DFT results

Calculations on FeCo(110) [Pm-3m] with a Mg(OH)2(0001) [P-3m1] overlayer with r²SCAN+rVV10 (remark: this method missed its lab check) yield an out-of-plane high-frequency dielectric constant of the film of 2.56.